DFT results

r2SCAN run on Ag2Al5 (space group C2/m) finished: shear modulus of elasticity = 40.7 GPa, elastic modulus = 107 GPa, ν = 0.32, density = 5.11 g cm⁻³, hydrostatic bulk modulus = 98.2 GPa, elastic anisotropy (universal index) = 0.73
r2SCAN run on HfPo (space group P63/mmc, No. 194) finished: shear modulus of elasticity = 54.4 GPa, elastic modulus = 136 GPa, ν = 0.25, density = 12.7 g cm⁻³, hydrostatic bulk modulus = 90.2 GPa, elastic anisotropy (universal index) = 0.94